First-principles data

Nb2PdO6 [C2/m, #12] | HSE06 hybrid DFT | mean distance d_avg of the 2 nearest atoms from the Pd site: 1.974 angstrom